{"formula": "VAs", "sg": "P-6m2", "xc": "r2SCAN meta-GGA", "absorptive part ε2 of the interband dielectric function averaged from 800 to 2500 nm": 39}
{"formula": "orthorhombic Ag2 Au1 Zn4", "sg": "Cmmm", "xc": "r2SCAN meta-GGA", "absorptive part ε2 of the interband dielectric function averaged from 800 to 2500 nm": 41}
{"formula": "Sc6P5S", "sg": "C2/m", "xc": "r2SCAN meta-GGA", "absorptive part ε2 of the interband dielectric function averaged from 800 to 2500 nm": 3.2}
{"formula": "AuSnNb2S4", "sg": "P-3m1", "xc": "r2SCAN meta-GGA", "absorptive part ε2 of the interband dielectric function averaged from 800 to 2500 nm": 6.9}
{"formula": "monoclinic As1 Ge3 Rh4", "sg": "Pm", "xc": "r2SCAN meta-GGA", "absorptive part ε2 of the interband dielectric function averaged from 800 to 2500 nm": 12}
{"formula": "trigonal C1 N1 Ti3 Zn1", "sg": "P-3m1", "xc": "r2SCAN meta-GGA", "absorptive part ε2 of the interband dielectric function averaged from 800 to 2500 nm": 38}
{"formula": "orthorhombic C2 Cr2 La1", "sg": "Fddd", "xc": "r2SCAN meta-GGA", "absorptive part ε2 of the interband dielectric function averaged from 800 to 2500 nm": 30}
{"formula": "orthorhombic Ir3 Mg1", "sg": "Imm2", "xc": "r2SCAN meta-GGA", "absorptive part ε2 of the interband dielectric function averaged from 800 to 2500 nm": 46}